First-principles data

crystal; symmetry; functional; remark; result
hexagonal HfPdAs; P-62m; GGA-PBEsol; -; "cell volume 149.4 Å³; number of atoms in the cell 9; volume per atom 16.60 Å³"
cubic Ru4TiAl3; Im-3m; MACE-MPA-0 (machine-learned potential); -; "unit cell volume 222.9 Å³; number of atoms in the cell 16"
hexagonal Hf3Pt2FeAl3; P-62m; optB88-vdW; -; unit cell volume (Z = 1) 152.1 Å³
tetragonal NiB (nickel monoboride); I41/amd; HSE06 hybrid DFT; -; "unit-cell volume 125.5 Å³; number of atoms in the cell 16"
orthorhombic Ti3VC4; Cmmm; r2SCAN meta-GGA; -; "unit cell volume 157.1 Å³; number of formula units Z 2"
Cu2BrCl; P-4m2; GGA-PBE; -; "unit cell volume 86.71 Å³; number of formula units Z 1"
orthorhombic UFe2SiC; Cmcm; GGA-PBEsol; -; "volume of the unit cell (20 atoms) 249.8 Å³; volume per atom 12.49 Å³"
trigonal TaNbN2; P3m1; PET-OMat-S (machine-learned potential); -; volume of the unit cell (4 atoms) 53.64 Å³
rhombohedral Pb3Hg2SSe4; R3m; HSE06 hybrid DFT; -; "volume of the conventional unit cell (hexagonal axes, Z = 3) 1033 Å³; volume per atom 34.45 Å³"
GeCSn6; Cm; r2SCAN meta-GGA; -; "unit cell volume 452.7 Å³; number of formula units Z 2; volume per atom 28.29 Å³"
hexagonal BN (boron nitride); P-6m2; r²SCAN+rVV10; -; "cell volume V 34.96 Å³; number of formula units Z 2; volume per atom 8.741 Å³"
tetragonal PaAsTe; P4/nmm; r2SCAN meta-GGA; -; "cell volume V 155.0 Å³; number of formula units Z 2; volume per atom 25.83 Å³"
PbCl2-type tin dichloride; -; AM05; it relaxed far from the starting structure; unit cell volume (Z = 4) 540.0 Å³
tetragonal La2Rh4ZnSi3; P-4m2; r2SCAN meta-GGA; -; unit cell volume (10 atoms) 177.0 Å³
Li3TaO4; P2/c; HSE06 hybrid DFT; -; "unit cell volume (48 atoms) 447.4 Å³; volume per atom 9.320 Å³"
rock-salt lead monoselenide; -; GGA-PBE; -; "unit cell volume 239.9 Å³; number of atoms in the cell 8"